Within r²SCAN, BaAu2Sn2 [I4/mmm, tetragonal] is found to have an energy above the convex hull of 31 meV per atom, a cohesive energy of 3.69 eV atom⁻¹, a density of states at the Fermi level of 0.38 per eV per atom, a band value of the electronic specific heat coefficient of 4.50 mJ/(mol K²), a ρ of 9.52 g/cm³ and a spin-orbit-corrected formation energy per atom of -0.612 eV atom⁻¹.

Sc2Ir3Si [P6_3/mmc, hexagonal] was studied in r²SCAN, where its energy above the convex hull equals 17 meV per atom, its cohesive energy equals 6.74 eV atom⁻¹, its density of states at the Fermi level equals 0.50 per eV per atom, its band value of the electronic specific heat coefficient equals 7.02 mJ/(mol K²), its ρ equals 12.13 g/cm³ and its spin-orbit-corrected formation energy per atom equals -1.052 eV atom⁻¹.

ZrNb2B4 [Immm, orthorhombic] was studied in r²SCAN, where its energy above the convex hull equals 24 meV per atom, its cohesive energy equals 7.11 eV atom⁻¹, its density of states at the Fermi level equals 0.15 per eV per atom, its band value of the electronic specific heat coefficient equals 2.38 mJ/(mol K²) and its ρ equals 6.96 g/cm³.

Cr2ZrTaO8 [Cmmm, orthorhombic] was studied in r²SCAN, where its energy above the convex hull equals 69 meV per atom, its cohesive energy equals 6.44 eV atom⁻¹, its density of states at the Fermi level equals 0.27 per eV per atom, its band value of the electronic specific heat coefficient equals 7.7 mJ/(mol K²), its ρ equals 6.35 g/cm³ and its spin-orbit-corrected formation energy per atom equals -2.828 eV atom⁻¹.

SrPd4SbP2 [P4/mmm, tetragonal] was studied in r²SCAN, where its energy above the convex hull equals 39 meV per atom, its cohesive energy equals 4.15 eV atom⁻¹, its density of states at the Fermi level equals 0.46 per eV per atom, its band value of the electronic specific heat coefficient equals 8.56 mJ/(mol K²), its ρ equals 7.87 g/cm³ and its spin-orbit-corrected formation energy per atom equals -0.703 eV atom⁻¹.

Within r²SCAN, BaIn4Sn2 [Cmmm, orthorhombic] is found to have an energy above the convex hull of 100 meV per atom, a cohesive energy of 2.86 eV atom⁻¹, a density of states at the Fermi level of 0.45 per eV per atom, a band value of the electronic specific heat coefficient of 7.49 mJ/(mol K²), a ρ of 6.46 g/cm³ and a spin-orbit-corrected formation energy per atom of -0.268 eV atom⁻¹.

TaNi6Cu5 [P2/m] was studied in r²SCAN, where its energy above the convex hull equals 79 meV per atom, its cohesive energy equals 4.65 eV atom⁻¹, its density of states at the Fermi level equals 0.42 per eV per atom, its band value of the electronic specific heat coefficient equals 12.0 mJ/(mol K²), its ρ equals 10.33 g/cm³ and its spin-orbit-corrected formation energy per atom equals -0.036 eV atom⁻¹.

Co6RhPt [P4/mmm, tetragonal] was studied in r²SCAN, where its energy above the convex hull equals 25 meV per atom, its cohesive energy equals 4.98 eV atom⁻¹, its density of states at the Fermi level equals 0.65 per eV per atom, its band value of the electronic specific heat coefficient equals 12.16 mJ/(mol K²), its ρ equals 11.21 g/cm³ and its spin-orbit-corrected formation energy per atom equals -0.039 eV atom⁻¹.

Within r²SCAN, Ti5MoPt2 [I4/mmm, tetragonal] is found to have an energy above the convex hull of 98 meV per atom, a cohesive energy of 5.65 eV atom⁻¹, a density of states at the Fermi level of 0.60 per eV per atom, a band value of the electronic specific heat coefficient of 11.28 mJ/(mol K²), a ρ of 9.48 g/cm³ and a spin-orbit-corrected formation energy per atom of -0.594 eV atom⁻¹.

Within r²SCAN, TiTaMo6 [Amm2, orthorhombic] is found to have an energy above the convex hull of 34 meV per atom, a cohesive energy of 5.92 eV atom⁻¹, a density of states at the Fermi level of 0.55 per eV per atom, a band value of the electronic specific heat coefficient of 10.32 mJ/(mol K²), a ρ of 10.53 g/cm³ and a spin-orbit-corrected formation energy per atom of -0.121 eV atom⁻¹.

MnNi6Rh5 [Immm, orthorhombic] was studied in r²SCAN, where its energy above the convex hull equals 48 meV per atom, its cohesive energy equals 4.90 eV atom⁻¹, its density of states at the Fermi level equals 0.85 per eV per atom, its band value of the electronic specific heat coefficient equals 24.1 mJ/(mol K²) and its ρ equals 10.28 g/cm³.

Within r2SCAN+rVV10, ordered SnTe0.25Se0.75 [Pm, monoclinic] is found to have an energy above the convex hull of 41 meV per atom, a cohesive energy of 3.45 eV atom⁻¹, a density of states at the Fermi level of 0.006 per eV per atom, a band value of the electronic specific heat coefficient of 0.030 mJ/(mol K²), a ρ of 6.15 g/cm³ and a spin-orbit-corrected formation energy per atom of -0.378 eV atom⁻¹.